DFT results

[DFT (r2SCAN)] CsRbOsF6 (P312): energy offset to the valence-band maximum of the other spin channel = 0.61 eV